Q: What does r²SCAN give for Sr2ReO3N [Cmcm]?
A: The DOS at the Fermi level (SOC included) is 0.29 per eV per atom.

Q: What does r²SCAN give for Sc2MgIr2 [Immm]?
A: The DOS at the Fermi level (SOC included) is 0.48 per eV per atom and the SOC-corrected cohesive energy is 5.30 eV/atom.

Task: estimate the r²SCAN result for Ca8Au3As2 [Cmmm].
Answer: DOS at the Fermi level (SOC included) 0.46 per eV per atom

Q: What does r²SCAN give for MgIn12Sn6 [R-3]?
A: The DOS at the Fermi level (SOC included) is 0.46 per eV per atom.